When GaCo<sub>4</sub>CuSe<sub>8</sub> (space group No. 216) is calculated with r2SCAN, the electron DOS effective mass is 1.9 m_0, the effective density of states in the conduction band at 300 K is 6.4e+19 cm⁻³, the energy separation to the next conduction band is 0.03 eV, the m<sub>h</sub>* is 2.4 m_0, the hole density-of-states effective mass is 5.1 m_0 and the 300 K effective density of valence-band states N<sub>V</sub> is 2.9e+20 cm⁻³. We ran r2SCAN on Au6Zn5Al (space group C2/m) and found that its density of states at the Fermi energy including spin-orbit interaction is 0.22 per eV per atom. When 193Ir Mössbauer spectroscopy of Sn<sub>2</sub>IrSc<sub>8</sub> (space group No. 12) is calculated with r2SCAN, the Ir Mössbauer isomer shift with respect to iridium metal is 2.91 mm/s. We ran GW (G0W0 from r2SCAN) on α-SrSiO<sub>3</sub> and found that its computed bandgap is 7.85 eV. We ran HSE06 on C<sub>11</sub>H<sub>11</sub>Br<sub>2</sub>NO<sub>5</sub> (space group No. 2) and found that its computed bandgap is 3.01 eV. We ran PBEsol on NiFe<sub>3</sub>P<sub>10</sub>S<sub>2</sub> (space group No. 2) and found that its crystallographic density D<sub>x</sub> is 4.40 g/cm3, its signed distance to the hull of all other phases (positive above) is 15 meV/atom and its density of states at the Fermi level is 0.06 per eV per atom. We ran BEEF-vdW on Sn<sub>3</sub>MgC<sub>4</sub>N<sub>8</sub> (space group No. 166) and found that its C<sub>13</sub> is 49.26 GPa, its C<sub>33</sub> is 170.1 GPa, its C<sub>44</sub> is 18.26 GPa, its isotropic Poisson ratio (VRH) is 0.331, its longitudinal sound velocity v<sub>l</sub> (polycrystalline) is 5.099 km/s and its polycrystalline transverse sound velocity is 2.562 km/s. When the (100) surface of AlS2 (space group P-4m2) is calculated with optB86b-vdW (remark: perhaps lowered by a distortion), the surface energy per unit area is 0.40 J m-2. We ran r2SCAN with spin–orbit coupling on holes in Pt<sub>2</sub>KS<sub>3</sub> (space group No. 166) (remark: The undoped crystal's own electrons and holes change the coefficient by 10 μV/K or more up to 10¹⁸ per cm³ at 900 K, and the second set's often at heavier doping and lower temperature too. Those values hang on the gap, and on giving electrons and holes the same relaxation time. r2SCAN usually makes a gap too narrow. HSE06 gives these bands a gap of 2.03 eV) and found that its (PF/τ)_max (300 K) is 15 ×10¹⁰ W/(m K² s), its (PF/τ)_max (600 K) is 17 ×10¹⁰ W/(m K² s) and its (PF/τ)_max (900 K) is 19 ×10¹⁰ W/(m K² s). We ran r2SCAN+DMFT at 600 K with a fixed double counting, paramagnetic on MnPd2 (space group Pnma) and found that its computed paramagnetic-phase band gap from dynamical mean-field theory is 0.0 eV, its max. local √⟨m_z²⟩ (DMFT) is 4.17 μ_B and its long-time local moment from DMFT is 4.09 μ_B. We ran r2SCAN+rVV10 on AgTl<sub>2</sub>Cs<sub>3</sub>Br<sub>9</sub> (space group No. 164) and found that its maximum ρλ over the transport axes is 139 ×10⁻¹⁶ Ω m². We ran r2SCAN+U and HSE06 on RhPdCo<sub>2</sub>O<sub>6</sub> (space group No. 146) and found that its highest polar longitudinal optical phonon frequency is 638 cm^-1.